Calculations on Ba2Mg6Al intermetallic (space group C2/m) with r2SCAN meta-GGA yield an ε2^inter(3 eV) of 7.8 and an ε2^inter(5 eV) of 1.7. Calculations on Cu3(CO3)2(OH)2 (space group P2_1/c) with r2SCAN meta-GGA yield an ω_max of 3616 cm-1, a highest long-wavelength LO phonon frequency ωLO of 3616 cm-1, a mean phonon frequency of 677 cm-1, an equivalent Debye temperature for the first phonon frequency moment of 1299 K, a widest phononic band gap of 2021 cm-1 and an energy of zero-point lattice vibrations of 126.0 meV/atom. Calculations on LaPt3Cu2 intermetallic (space group P6/mmm) with r2SCAN meta-GGA yield a single-crystal elastic constant C11 of 270 GPa, a single-crystal elastic constant C12 of 121 GPa, a single-crystal elastic constant C13 of 109 GPa, a single-crystal elastic constant C33 of 289 GPa and a single-crystal elastic constant C44 of 60.3 GPa. With r2SCAN+rVV10, we obtain for tantalum nickel selenide (TaNiSe3) (space group P2_1/m) a Drude plasma frequency of 2.20 eV, a vF,rms of 3.17 ×10⁵ m/s, a ρ·λ of 32.8 ×10⁻¹⁶ Ω m², a min. plasma freq. of 1.39 eV, an ωp,max of 3.00 eV and a product of resistivity and electron mean free path along the most favourable axis of 18.1 ×10⁻¹⁶ Ω m². Calculations on amorphous Si29Ge21Se39Te11 with r2SCAN with HSE06's shift (remark: a learned potential made the glass) yield a RI at 1550 nm of 2.890. With HSE06 hybrid DFT, we obtain for a selenium vacancy defect in Cd4Te2SeS (space group I-42m) (remark: further charges may be stable) an ε(+2/0) − Ev of 1.11 eV and an Ec − ε(+2/0) of 0.27 eV. With r2SCAN+U, we obtain for Na2UO2(BO3) (space group Cmcm) a Na root mean square displacement (1D RMSD) at 298 K of 0.161 Å, a U root mean square displacement (1D RMSD) at 298 K of 0.068 Å, a B root mean square displacement (1D RMSD) at 298 K of 0.086 Å and an O root mean square displacement (1D RMSD) at 298 K of 0.118 Å. With r2SCAN meta-GGA, we obtain for YZnAsO (space group P4/nmm) (temperature: 300 K) a phonon thermal conductivity in the a direction inside one 100 nm grain of 5.1 W/(m·K), a κL ∥ b (within one 100 nm grain) of 5.1 W/(m·K) and a grain-interior phonon thermal conductivity parallel to c at 100 nm grain size of 1.5 W/(m·K). With TM, we obtain for W3Al2Si4 (space group C2) (remark: doubtful: it includes the strain energy of another functional's geometry) a ΔEf of -0.42 eV/atom. Calculations on silver gallium oxide (space group I-42d) with HSE06 hybrid DFT yield an optical permittivity ε_opt of 4.03, a real part of the refractive index of 2.01, an optical anisotropy Δn of 0.043, a reflectance in the transparent region below the gap of 0.112 and an optical polarizability of 6.49 Å³ per formula unit. With r2SCAN meta-GGA, we obtain for sodium radium copper fluoride (NaRaCuF6) (space group P312) a Cu-site μ_spin magnitude (incl. SOC) of 1.22 Bohr magnetons. Calculations on rubidium copper telluride (RbCuTe) (space group P-6m2) with r2SCAN+rVV10 yield a magnitude of e²qQ/h at the Cu site of 51.7 MHz, a highest ν_NQR(Cu) of 25.8 MHz, an EFG tensor eigenvalue Vzz for Te of -13.4 ×10²¹ V/m² and an electric field gradient asymmetry η at the tellurium nucleus of 0.00. With r2SCAN meta-GGA, we obtain for CaPt3S4 (space group Pm-3n) a ρ_calc of 8.58 g/cc, a decomposition energy (negative if stable) of 71 meV/atom and a cohesive energy (E_coh) of 4.82 eV/atom. With r2SCAN+U, we obtain for ludwigite-type Ni2AlO2(BO3) a maximum local spin magnetic moment μ_spin within a sphere of 1.69 Bohr magnetons, a mean spin splitting ⟨ΔEs⟩ of the filled bands (topmost 1 eV) of 0.008 eV, a splitting between spin-up and spin-down bands averaged over the bottom 1 eV of empty states of 0.002 eV and an E(best non-AM order) − E(best AM order) of 1.3 meV per magnetic atom. With SevenNet-0 (machine-learned potential), we obtain for barium manganese bismuth arsenide (BaMn2BiAs) (space group I4mm) (remark: not the ground state) a minimum optical phonon frequency ω_min at the Γ point (imaginary modes negative) of 51.59 cm-1. With HSE06 hybrid DFT, we obtain for the oxygen–silicon complex (O_i–Si_C) in 4H-silicon carbide an Eb for Si_C^{•} + O_i^{•} → (Si_C–O_i)^{••} (isolated defects minus complex) of 2.71 eV, an Eb for Si_C^{×} + O_i^{×} → (Si_C–O_i)^{×} (isolated defects minus complex) of 0.64 eV and an Eb for Si_C^{×} + O_i′′ → (Si_C–O_i)′′ (isolated defects minus complex) of 0.09 eV. Calculations on rubidium thallium tantalum selenide (Rb2TlTaSe4) (space group I-42m) with r2SCAN+D3(BJ)-ATM (remark: without LO-TO splitting) yield a highest Γ-point phonon frequency of 273 cm-1. With the RPA on formation and cohesion (on r2SCAN's orbitals), we obtain for Ca2CuIn3 intermetallic (space group Cm) an atomisation energy per atom within the random phase approximation (RPA) of 2.66 eV/atom. With DD-RSH-CAM, we obtain for Li on Ca's site in CaMg2As2 (space group P-3m1) an ε(0/−1) − Ev of 0.03 eV and an Ec − ε(0/−1) of 2.08 eV. With r2SCAN meta-GGA, we obtain for Ca3In2Ga intermetallic (space group P-3m1) a ΔEf of -0.53 eV/atom. Calculations on nickel gold antimonide (NiAuSb4) (space group P2_1/c) with r2SCAN meta-GGA yield a single-crystal elastic constant C11 of 174 GPa, a single-crystal elastic constant C12 of 47.5 GPa, a single-crystal elastic constant C13 of 46.6 GPa, a single-crystal elastic constant C22 of 172 GPa, a single-crystal elastic constant C23 of 46.3 GPa and a single-crystal elastic constant C33 of 171 GPa. Calculations on TlCu(SO4)2 (space group P-3) with r2SCAN+U yield an average spin moment per Cu atom including induced moments of 2 Bohr magnetons. With optB86b-vdW, we obtain for Si2GeSn (space group R-3m) a density of states within about 0.2 eV of the Fermi energy of 0.031 states/eV per atom. With r2SCAN meta-GGA, we obtain for a (231) slab of hafnium phosphide (Hf3P) (space group I-4) an E_surf of 2.06 J/m2.